Computed values

Compound	Symmetry	Method	Remark	Enthalpy of mixing ΔH_mix from the C2/m end members Sc3S4 and Lu3S4 [meV/atom]
LuSc2S4	C2/m	r2SCAN+SOC	doubtful: it includes the strain energy of another functional's geometry	-1.976